DFT results

At the LDA level, HfZrCoSi₂ [I4̄m2, #119] shows a volume of the unit cell of 157.7 Å³ and a number of formula units Z of 2. At the GFN1-xTB (tight binding) level, WSeS (tungsten sulfoselenide) [P6̄m2, #187] shows a volume of the unit cell (Z = 4) of 214.8 Å³. At the r2SCAN level, TiVSi₄ [F222, #22] shows a volume of the unit cell (Z = 4) of 317.2 Å³. At the r2SCAN+rVV10 level, Bi₄P₃S [Pm, #6] shows a volume of the unit cell (Z = 1) of 202.2 Å³. According to PBE+U, ErGd₂Ni₆Al₉ [P6/mmm, #191] has a volume of the unit cell of 287.8 Å³ and a number of atoms in the cell of 18. At the r2SCAN+rVV10 level, Hg₂SiSe₄ [I4̄, #82] shows a volume of the unit cell (14 atoms) of 361.5 Å³. At the r2SCAN level, KLu2CuS4 [Cmcm] shows a volume of the unit cell of 692.8 Å³ and a number of formula units Z of 4. At the r2SCANh level, CuBe₂GaTe₄ [I4̄, #82] shows a volume of the unit cell of 396.0 Å³, a number of formula units Z of 2 and a volume per atom of 24.75 Å³. According to r2SCAN, MoAl₄C₃ [R3̄m, #166] has a volume of the unit cell (hexagonal axes, 48 atoms) of 590.4 Å³. At the r2SCAN level, MgMnRhCu [I4̄m2, #119] shows a volume of the unit cell of 112.8 Å³ and a number of formula units Z of 2. According to PBE, B1 sodium bromide has a volume of the unit cell of 220.2 Å³ and a number of formula units Z of 4. According to PBEsol, RuPdZnGa [Pmmm] has a volume of the unit cell of 54.07 Å³, a number of atoms in the cell of 4 and a volume per atom of 13.52 Å³. At the r2SCAN+D3(BJ) level, Au2SnTe3 [Cmc21] (remark: doubtful: the cells may differ in a second way, such as a distortion that only some of them made, so their differences needn't come from the stated change) shows a volume of the unit cell of 768.8 Å³ and a number of formula units Z of 4. According to MACE-MPA-0+D3(BJ) (machine-learned potential), Rh2O3(II)-type indium oxide has a volume of the unit cell (20 atoms) of 251.6 Å³ and a volume per atom of 12.58 Å³. At the r2SCAN level, Ti₄GeN₂O [Amm2, #38] shows a volume of the unit cell (Z = 2) of 180.4 Å³ and a volume per atom of 11.27 Å³. According to r2SCAN, MgHfPd [P4/nmm] has a volume of the unit cell of 110.5 Å³ and a number of atoms in the cell of 6. According to GFN1-xTB (tight binding), Ga₂Al₂SbAs₃ [Fmm2, #42] has a volume of the unit cell of 763.7 Å³ and a number of formula units Z of 4. At the r2SCAN level, BaCrH₄ [P4/mmm, #123] shows a volume of the unit cell (6 atoms) of 72.66 Å³. At the r2SCAN level, CaMg(TeO₃)₂ [Pnma, #62] shows a volume of the unit cell (Z = 4) of 573.2 Å³. According to r2SCAN, YGe₃N₅ [Pna2₁, #33] has a volume of the unit cell (Z = 4) of 456.8 Å³. According to r2SCAN, Sn₂Cd₆TeSSe₆ [Amm2, #38] has a volume of the unit cell of 776.8 Å³ and a number of formula units Z of 2. At the r2SCAN level, ScZrRuZn [P4mm, #99] shows a volume of the unit cell of 70.96 Å³ and a number of atoms in the cell of 4. According to PET-MAD-S 1.6 (machine-learned potential), ThCr2Si2-type SrPd₂Sb₂ has a volume of the unit cell of 237.3 Å³ and a number of formula units Z of 2. At the r2SCAN level, Zr₂N₂O [C2/m, #12] shows a volume of the unit cell of 294.9 Å³ and a number of atoms in the cell of 20. According to r2SCAN+rVV10, InSb₃O₆ [P2₁, #4] has a volume of the unit cell (20 atoms) of 341.2 Å³. At the r2SCAN+U level, Li₄Mo₅O₁₀ [C2/m, #12] shows a volume of the unit cell (Z = 2) of 410.0 Å³ and a volume per atom of 10.79 Å³. At the r2SCAN+rVV10 level, 1T-palladium diselenide shows a volume of the unit cell of 59.64 Å³, a number of formula units Z of 1 and a volume per atom of 19.88 Å³. At the LDA level, SnTe (tin telluride) [R3̄m, #166] shows a volume of the unit cell (hexagonal axes, Z = 6) of 376.4 Å³. According to vdW-DF3-opt1, CaMg3Bi2N6 [P1] has a volume of the unit cell (12 atoms) of 184.1 Å³ and a volume per atom of 15.34 Å³. At the r2SCAN+SOC level, Ti₃Cd [P6₃/mmc, #194] shows a volume of the unit cell (8 atoms) of 142.2 Å³. At the PBE+U level, NaRhVO₄ [Pnma, #62] shows a volume of the unit cell (Z = 4) of 299.3 Å³. At the r2SCAN level, Sc₂Co [I4/mcm, #140] shows a volume of the unit cell (Z = 4) of 224.9 Å³ and a volume per atom of 18.74 Å³.